Compound & Symmetry & Functional & Remark & Net magnetic moment [μB/formula unit] \\
\hline
Pt$_{15}$Sc$_{16}$GeO$_{56}$ & No. 166 & r²SCAN & - & 0.00 \\
Sr$_{11}$PbV$_{24}$O$_{72}$ & No. 6 & r²SCAN & - & 0.00 \\
Mn$_3$In$_5$O$_{12}$ & No. 187 & r²SCAN & - & 0.00 \\
CaO$_2$ & No. 64 & r²SCAN & - & 0.00 \\
Rb$_3$Li$_4$TlCo$_6$W$_4$O$_{22}$ & No. 1 & r2SCAN+U & - & 0.00 \\
NaTl2PuCl6 & P21/c & r2SCAN+U & - & 5.0 \\
SrIn$_2$Bi$_2$ & No. 194 & r2SCAN+rVV10 & - & 0.00 \\
V6Ag3C4 & P-31m & r²SCAN & - & 0.00 \\
CdBeTiPb$_2$ & No. 129 & r2SCAN+rVV10 & doubtful; another spin order may be lower & 1.19 \\
CrRu$_2$Ga & No. 225 & HSE & doubtful; other calculations of this phase find no net moment & 1.80 \\
WPd2Ag & P63/mmc & r²SCAN & - & 0.00 \\
Nb$_3$NiSi$_2$ & No. 11 & r²SCAN & - & 0.00 \\
CuGaAlPN$_4$ & No. 82 & r²SCAN & - & 0.00 \\
ArFe$_2$F$_6$ & No. 227 & r2SCAN+rVV10 & - & 0.00 \\
CoF$_3$ & No. 167 & PBEsol+SOC & other calculations of this phase find no net moment & 2.84 \\
BaAg4Cd & Cmmm & GGA-PBEsol & - & 0.00 \\